Compound & Functional & RMS displacement of O along one axis at 298 K (r2SCAN+U) [Å] & Oxygen phonon band centre calculated with r2SCAN+U [1/cm] \\
\hline
Mn$_3$Cr$_2$Si$_3$O$_{12}$ garnet & harmonic phonons (r2SCAN+U, with PBEsol+U's Born charges) & 0.075 & 497 \\